DFT results

Compound & Symmetry & System & Functional & net moment change [Bohr magnetons] \\
\hline
spinel ZFO & #227 & neutral vacant zinc site, in the zinc-rich limit & r2SCAN+U & 2 \\
VSiO(PO$_4$)$_2$ & #130 & neutral vacant silicon site, in the silicon-rich limit & r2SCAN+U & 0.0 \\
columbite-type nickel(II) niobate & - & neutral vacant nickel site, in the nickel-rich limit & r2SCAN+U & -4 \\
ordered Hf$_{0.5}$Ti$_{0.5}$O$_2$ & #2 & neutral vacant titanium site, in the titanium-rich limit & r2SCAN meta-GGA & 0.0 \\